Task: estimate the DFT (r2SCAN) result for the (0001) surface of NdAgPb (P63mc) (ending in Ag over Pb).
Answer: work function φ 4.7 eV